First-principles data

- VCsOCl$_{4}$ (C2, no. 5): PET-OMAD-S (machine-learned potential) cell volume 378.0 Å³, number of formula units Z 2
- AlCuNi$_{2}$ (Fmmm, no. 69): SevenNet-0 (machine-learned potential) cell volume 184.7 Å³, number of formula units Z 4, volume per atom 11.54 Å³
- TiTaSnSe6 (P3m1): vdW-DF-cx cell volume 204.4 Å³, number of atoms in the cell 9
- OsNbB (P-62m, no. 189): r2SCAN cell volume (Z = 3) 111.9 Å³